Calculated properties

1. AuPd2Zr [I4/mmm]: EAM (force field) minimum optical phonon frequency ω_min at the Γ point (imaginary modes negative) 92.86 cm-1
2. WPt7 [Fm-3m]: EAM (force field) minimum optical phonon frequency ω_min at the Γ point (imaginary modes negative) 50.56 cm-1
3. FeIr8 [I4/mmm]: PET-OMat-S (machine-learned potential) minimum optical phonon frequency ω_min at the Γ point (imaginary modes negative) 111.0 cm-1
4. CsBe4P3 [P4/mmm], +1% uniaxial strain along [100]: GGA-PBEsol minimum optical phonon frequency ω_min at the Γ point (imaginary modes negative) 72.45 cm-1
5. Gd3Te2Se [P-3m1]: PET-OMat-S (machine-learned potential) (remark: not the ground state) minimum optical phonon frequency ω_min at the Γ point (imaginary modes negative) 66.20 cm-1
6. Cu2V3 [I4/mmm], at a pressure of 3 GPa: PET-MAD-S 1.6 (machine-learned potential) minimum optical phonon frequency ω_min at the Γ point (imaginary modes negative) 150.2 cm-1
7. Bi2O5Zr [Cmc21]: GGA-PBEsol minimum optical phonon frequency ω_min at the Γ point (imaginary modes negative) 61.65 cm-1
8. Cd2Zn2SSe3 [P3m1]: r²SCAN minimum optical phonon frequency ω_min at the Γ point (imaginary modes negative) 29.04 cm-1, direction-averaged lattice contribution to the thermal conductivity at 300 K 5.712 W m-1 K-1, in-plane (⊥ c) lattice thermal conductivity at 300 K 6.513 W m-1 K-1, lattice thermal conductivity in the c direction at 300 K 4.110 W m-1 K-1, mean phonon thermal conductivity κph at 300 K, excluding phonon-isotope scattering 5.906 W m-1 K-1